First-principles data

Calculations on InGaSSe (space group Cm) with r2SCAN+D3(BJ) yield a hole mass (harmonic mean over directions) of 0.265 m_e. Calculations on Cs₂PdSb₂ (space group Cmcm) with HSE06 hybrid DFT yield an energy of formation of -0.63 eV/atom. Calculations on Sr₆RuIr₂O₁₂ (space group C2/m) with r2SCAN meta-GGA yield a field gradient Vzz (Ru) of -3.41 ×10²¹ V/m², a field gradient's asymmetry (Ru) of 0.00, a quadrupole coupling size (Ru) of 37.9 MHz and a highest NQR line (Ru) of 11.4 MHz. Calculations on NiSn₂F₆ (space group C2/c) with r2SCAN+U and HSE06 yield a static permittivity of 11.6. Calculations on titanium ditelluride (TiTe₂) (space group R3̄m) with PBEsol + spin-orbit coupling yield an electron phonon coupling lambda of 0.45, a three lowest branches share of lambda of 33 %, a superconducting temperature of 0.48 K, a superconducting temperature anisotropic of 0.58 K, a superconducting temperature by McMillan's formula of 0.60 K and a superconducting temperature by Allen and Dynes formula of 0.61 K. With MS-B86bl, we obtain for the point defect Oᵢ⁰ in ZnMnAsO (space group P4/nmm) (32-atom supercell) a density of states within about 0.4 eV of the Fermi level of 0.319 states/eV per atom, a spin polarisation near the Fermi level of 10.05 % and a largest spin moment on one atom of 4.324 μB. Calculations on the (112) Sr₅In₃ surface (space group I4/mcm) (terminated by 2 Sr, with Sr beneath and, on the other side, Sr-terminated, with 2 Sr beneath) with r2SCAN meta-GGA yield a mean surface energy of 0.50 J/m² and a mean tensile surface stress averaged over directions of 0.4 N/m. Calculations on Co₅O₈ (space group F4̄3m) with r2SCAN meta-GGA yield a volume of 9.7 Å³/atom.